{"compound": "Pu1 Rb3 Te6 Y2", "space_group": "C2/m", "method": "r²SCAN+rVV10", "electron density of states mass [m_e]": 11, "effective density of conduction states at 300 K [per cm³]": 9.5e+20, "distance to the next conduction band of its spin [eV]": 0.00, "hole mass [m_e]": 4.1, "hole density of states mass [m_e]": 2.8, "effective density of valence states at 300 K [per cm³]": 1.2e+20}
{"compound": "Co1 I1 K1 O6", "space_group": "P312", "method": "DFT-r2SCAN", "electron density of states mass [m_e]": 22, "effective density of conduction states at 300 K [per cm³]": 2.6e+21, "distance to the next conduction band of its spin [eV]": 0.00, "hole mass [m_e]": 18, "hole density of states mass [m_e]": 15, "effective density of valence states at 300 K [per cm³]": 1.5e+21}
{"compound": "C₁₄H₈N₆O₄Pb", "space_group": "P2₁2₁2", "method": "r²SCAN+rVV10", "electron density of states mass [m_e]": 6.6, "effective density of conduction states at 300 K [per cm³]": 4.2e+20, "distance to the next conduction band [eV]": 0.00, "hole mass [m_e]": 5.1, "hole density of states mass [m_e]": 7.3, "effective density of valence states at 300 K [per cm³]": 4.9e+20}
{"compound": "BaLaMnH6", "space_group": "F-43m", "method": "DFT-r2SCAN", "electron density of states mass [m_e]": 1.4, "effective density of conduction states at 300 K [per cm³]": 4e+19, "distance to the next conduction band [eV]": 0.30, "hole mass [m_e]": 4.1, "hole density of states mass [m_e]": 8.6, "effective density of valence states at 300 K [per cm³]": 6.3e+20}